Sc₄MgAg [#123] | DFT (r2SCAN) | resistivity times mean free path along worst axis: 26.5 ×10⁻¹⁶ Ω m² | spin polarisation of current: -31 %
La5MgZn4 [P4/mmm] | DFT (r2SCAN) | calculated band gap: 0.0 eV